Simulation summary

Crystal & Symmetry & Functional & Result \\
\hline
rhombohedral Sn4S6TeSe & #160 & GGA-PBE & unit cell volume (hexagonal axes, 36 atoms) 940.9 Å³ \\
SrAg3Ga2 & P6/mmm & GGA-PBEsol & cell volume 121.4 Å³; number of atoms in the cell 6 \\
hexagonal WHfN2 & #187 & rSCAN & cell volume (4 atoms) 42.94 Å³ \\
PbMgIn4Al4F30 & P-1 & r2SCAN+rVV10 & cell volume V (40 atoms) 487.2 Å³; volume per atom 12.18 Å³ \\
orthorhombic FeTaGe & #62 & r²SCAN & cell volume (12 atoms) 174.4 Å³ \\
trigonal PbFe2Ba3O9 & #164 & r²SCAN & unit cell volume 200.0 Å³; number of atoms in the cell 15; volume per atom 13.33 Å³ \\
trigonal GaInAs2 & #156 & CHGNet 0.3.0 (machine-learned potential) & volume of the conventional unit cell 106.6 Å³; number of atoms in the cell 4 \\
In2GaAlSbAs3 & Pmm2 & GGA-PBEsol & unit cell volume (8 atoms) 214.5 Å³; volume per atom 26.81 Å³ \\